MnNi6Sn [P-6m2]
functional: DFT-r2SCAN
calculated band gap: 0.00 eV

SrSbAsO6 [P312], sheared by +3% between the [1-100] and [0001] axes
functional: DFT-HSE06
calculated band gap: 5.02 eV

CsAuZnSe2 [Cmme]
functional: DFT-HSE06
calculated band gap: 2.73 eV

Ga2SSe2 [Imm2]
functional: DFT-PBEsol
calculated band gap: 1.23 eV

Tl2O (thallous oxide) [R-3m]
functional: DFT-HSE06
calculated band gap: 1.18 eV

LiBaBS3 [P21/c]
functional: DFT-HSE06
calculated band gap: 3.09 eV

chalcopyrite copper gallium selenide
functional: DFT (LDA)
calculated band gap: 0.17 eV
experiment: band gap 1.68 eV (chalcopyrite)

Na2MgCrH6 [P4/mmm]
functional: DFT-HSE06
calculated band gap: 0.00 eV

Mg4Sb2O [I4/mmm]
functional: r2SCANh
calculated band gap: 0.99 eV

Sc2AlN3 [Immm]
functional: GW (G0W0 from HSE06)
calculated band gap: 1.84 eV

Y2Zn3Sn3 [Pmmm]
functional: DFT-HSE06
calculated band gap: 0.00 eV

PdAgCu3 [C2/c]
functional: HSE12
calculated band gap: 0.00 eV

NaZnAs [P63mc]
functional: GW (G0W0 from r2SCAN)
remark: doubtful: the step to a band edge, which was taken from another method's bands, may not hold here
calculated band gap: 0.89 eV

TaPd6Zn [P4/mmm], at 3 GPa
functional: DFT-HSE06
calculated band gap: 0.00 eV

AgPdGaF6 [P42nm]
functional: DFT-HSE06
calculated band gap: 2.63 eV

IrClF4 [P21]
functional: DFT-HSE06
calculated band gap: 1.53 eV

Nb2MoO8 [Cmm2], at p = 7.5 GPa
functional: GLLB-SC
calculated band gap: 2.96 eV

SrB2C2 [I4/mcm]
functional: GW (G0W0 from r2SCAN)
calculated band gap: 0.91 eV

NbSnS2Se2 [P-3m1], (0001) biaxial strain, ε = +1%
functional: r2SCAN+D3(BJ)
calculated band gap: 0.00 eV

PtI3 (platinum triiodide) [C2/c]
functional: DFT-HSE06
calculated band gap: 1.00 eV

B7N3P3As [Imm2]
functional: DFT-HSE06
calculated band gap: 1.13 eV

LiInP [P-3m1]
functional: DFT-r2SCAN
calculated band gap: 0.75 eV

ZrVBr6 [P-31m], at p = 4.5 GPa
functional: LDA+U
calculated band gap: 1.24 eV

RaPtH6 [R-3m]
functional: DFT-HSE06
calculated band gap: 4.20 eV